[r2SCAN with HSE06 band edges] InGaP₂ (001) covered by MgEr (remark: this method failed its lab check; 4f levels left out): n-type SBH = 0.57 eV, p-type SBH = 1.16 eV